Computed values

PbTi₂O₆ (C2/m) was studied in r2SCAN meta-GGA, where its volume of the unit cell equals 217.1 Å³ and its number of atoms in the cell equals 18.

Within DFT-LDA, Be₂Nb (P6/mmm) is found to have a unit cell volume (Z = 1) of 33.45 Å³.

Within GGA-PBEsol, CsCd4P3 (R-3m) is found to have a unit-cell volume (hexagonal axes, Z = 3) of 606.8 Å³.

SrAl₂Te₄ (I422) was studied in r²SCAN+rVV10, where its unit cell volume (14 atoms) equals 462.3 Å³.

In₂CO (P6̄m2) was studied in MACE-MPA-0 (machine-learned potential), where its unit cell volume equals 62.76 Å³ and its number of atoms in the cell equals 4.

perovskite RbCaH₃ was studied in r2SCAN meta-GGA, where its volume of the conventional unit cell equals 92.05 Å³ and its number of formula units Z equals 1.

Hf₂MoMn₃ (P6₃/mmc) was studied in r2SCAN meta-GGA, where its unit cell volume (Z = 2) equals 193.2 Å³.

Li₃Cd (Fm3̄m) was studied in PET-OMat-S (machine-learned potential), where its unit cell volume (16 atoms) equals 291.9 Å³.